Computed values

[GFN1-xTB (tight binding)] Co4GeSi3 (#146): unit cell volume (hexagonal axes) = 278.3 Å³, number of formula units Z = 3, volume per atom = 11.59 Å³
[r2SCAN] VPaO5 (#15): unit cell volume = 477.4 Å³, number of formula units Z = 4
[PBE] Au (Fm-3m): unit-cell volume (4 atoms) = 71.68 Å³
[optB88-vdW] CuNiCo (#44): unit cell volume (6 atoms) = 66.97 Å³
[PBEsol] SnSe (Pnma): unit cell volume = 205.5 Å³, number of formula units Z = 4, volume per atom = 25.69 Å³
[MACE-MPA-0 (machine-learned potential)] HfCrCN (#74): unit cell volume (Z = 4) = 164.6 Å³
[PBEsol] GaAu3Ba2 (#25): unit-cell volume = 161.9 Å³, number of formula units Z = 1
[CHGNet 0.3.0 (machine-learned potential)] C14 Fe2Hf: conventional cell volume (Z = 4) = 170.7 Å³
[PBEsol] Sn2InAlCu2O8 (#12): volume of the unit cell = 333.6 Å³, number of atoms in the cell = 28, volume per atom = 11.91 Å³
[r2SCAN] SrCa3Ge2 (Pmc21): conventional cell volume (12 atoms) = 350.3 Å³, volume per atom = 29.19 Å³
[r2SCAN] Cs2O (Pnma): unit cell volume (Z = 4) = 371.7 Å³
[PET-OMat-S (machine-learned potential)] Co3Mo3Nb (#187): volume of the conventional unit cell = 95.56 Å³, number of formula units Z = 1
[r2SCAN] Cd3ZnSe3Te (Cm): cell volume = 459.8 Å³, number of formula units Z = 2, volume per atom = 28.73 Å³
[PET-OMat-S (machine-learned potential)] Rh2Cr2VTa7 (#8): volume of the unit cell (Z = 2) = 386.8 Å³
[r2SCAN] SnTi4AgC2 (#187): unit cell volume = 116.1 Å³, number of atoms in the cell = 8, volume per atom = 14.52 Å³
[PET-OMAD-S (machine-learned potential)] Zn3PbSe2Te2 (#8): cell volume V = 444.5 Å³, number of formula units Z = 2
[PBE] Ga4In2P3As3 (#8): volume of the conventional unit cell = 582.8 Å³, number of atoms in the cell = 24
[PBE] AlNaCs2Cl6 (#225): conventional cell volume (40 atoms) = 1138 Å³
[PET-OMAD-S (machine-learned potential)] Hg3Cd (P63/mmc): unit cell volume = 179.8 Å³, number of formula units Z = 2, volume per atom = 22.47 Å³
[rVV10] HfSiS (#129): unit cell volume (Z = 2) = 102.6 Å³, volume per atom = 17.09 Å³
[r²SCAN0] MnSr8Ba7O16 (#12): cell volume (64 atoms) = 1181 Å³
[LDA] ZrRhP (F-43m): cell volume V (12 atoms) = 203.9 Å³
[HSE06] Co8Ru (#139) (remark: doubtful: the cell isn't fully relaxed): unit cell volume = 220.2 Å³, number of atoms in the cell = 18, volume per atom = 12.23 Å³
[r2SCAN] V7LiAs8 (#12): unit cell volume (Z = 2) = 525.8 Å³